Simulation summary

formula  space group  functional  result
Hf4Ag3PdCu4  Fmm2  PET-MAD-S 1.6 (machine-learned potential)  cell volume V 793.5 Å³; number of atoms in the cell 48
SrCuBr4  I4/mcm  r²SCAN  unit cell volume 714.1 Å³; number of atoms in the cell 24
chalcopyrite cadmium tin phosphide  I$\bar{4}$2d, No. 122  HSE  volume of the unit cell (16 atoms) 407.6 Å³; volume per atom 25.47 Å³
Mo1 Pt1  Pmma, No. 51  LDA  unit cell volume (Z = 2) 58.41 Å³; volume per atom 14.60 Å³
6R-tantalum disulfide  -  r2SCAN+rVV10  unit cell volume (hexagonal axes) 348.7 Å³; number of atoms in the cell 18
Ag2 Fe1 Pd3  P4/mmm, No. 123  HSEsol  cell volume V (6 atoms) 90.21 Å³
Mo1 Na1 O6 Ta1  Ima2, No. 46  r2SCAN+U  unit cell volume (36 atoms) 561.6 Å³; volume per atom 15.60 Å³
CdIn2Se4  I422  BEEF-vdW  volume of the unit cell (14 atoms) 402.0 Å³
C15 ZrMo$_{2}$  -  r²SCAN  volume of the conventional unit cell 437.5 Å³; number of atoms in the cell 24
C$_{10}$H$_{5}$Ag$_{2}$N$_{3}$O$_{4}$  Cc, No. 9  r2SCAN+rVV10  volume of the unit cell 1022 Å³; number of atoms in the cell 96
Pt1 S4 Zr1  P2/m, No. 10  LDA  cell volume (6 atoms) 112.3 Å³
Cd2 Hg1 Se3  P3m1, No. 156  Stillinger-Weber (force field)  conventional cell volume (6 atoms) 167.0 Å³